Simulation summary

crystal  symmetry  method  remark  result
CsV3Sn3Sb2  P3m1, #156  r²SCAN  -  cell volume V (9 atoms) 253.2 Å³
Mg2PdPt3Si4  P-4m2, #115  r²SCAN  -  cell volume (Z = 1) 161.9 Å³; volume per atom 16.19 Å³
In2O3  R-3m, #166  PBE  doubtful: it relaxed to a cell whose proportions differ from the given one's by over 8%  volume of the conventional unit cell (hexagonal axes, Z = 3) 487.4 Å³; volume per atom 32.49 Å³
BaAg2Ga3  P6/mmm, #191  r²SCAN  -  conventional cell volume 128.5 Å³; number of formula units Z 1
LuYBi2  C2/m, #12  r²SCAN  -  cell volume 245.6 Å³; number of atoms in the cell 8; volume per atom 30.70 Å³
NaScSe2  R-3m, #166  LDA  -  cell volume V (hexagonal axes) 260.5 Å³; number of formula units Z 3; volume per atom 21.71 Å³
Sr2SnS3  Immm  r2SCAN+rVV10  -  cell volume V (12 atoms) 316.9 Å³
RbPuBr5  C2/c  r2SCAN+rVV10  -  conventional cell volume 987.0 Å³; number of formula units Z 4; volume per atom 35.25 Å³
Ba3Ni4C16  Fmmm  r2SCAN+rVV10  -  unit cell volume (92 atoms) 1312 Å³; volume per atom 14.26 Å³
BaSrCu2Zn2  P-3m1, #164  HSE06  -  unit cell volume (6 atoms) 156.1 Å³
La4Al3Cd  C2/m, #12  rev-vdW-DF2  -  unit cell volume 437.7 Å³; number of formula units Z 2
kesterite AgCuZnSnSe4  -  HSE06  -  conventional cell volume 399.7 Å³; number of atoms in the cell 16
YPtSb  P63mc  r²SCAN  -  cell volume V 134.9 Å³; number of atoms in the cell 6
Cs2NaCoF6  Fm-3m, #225  PBEsol  -  unit cell volume (Z = 4) 647.8 Å³
Pb2CGe  P3m1, #156  PBEsol  -  unit-cell volume (Z = 4) 390.4 Å³
Zn4Hg4TeSSe6  Pm, #6  HISS  -  cell volume V 415.3 Å³; number of formula units Z 1; volume per atom 25.95 Å³
Ni4GeSi3  R3, #146  PBEsol  -  volume of the conventional unit cell (hexagonal axes) 277.0 Å³; number of formula units Z 3
La4PtPS2  P2/m, #10  HSE06  -  cell volume (8 atoms) 212.6 Å³
U4Re7Si6  Im-3m, #229  r²SCAN  -  conventional cell volume 556.2 Å³; number of formula units Z 2; volume per atom 16.36 Å³
NpB6  P4/mmm, #123  LDA  -  unit cell volume 64.86 Å³; number of atoms in the cell 7
Cd2HgSeTe2  I-4m2, #119  PBEsol+D3(BJ)  -  volume of the conventional unit cell (12 atoms) 371.1 Å³
O1-NiO2  -  r2SCAN+rVV10  -  cell volume V (3 atoms) 28.83 Å³; volume per atom 9.610 Å³
La2ThO3Te2  P4/nmm, #129  r²SCAN  -  conventional cell volume 358.6 Å³; number of formula units Z 2
Pb2SSe  R-3m, #166  CHGNet 0.3.0 (machine-learned potential)  -  unit cell volume (hexagonal axes) 343.6 Å³; number of atoms in the cell 12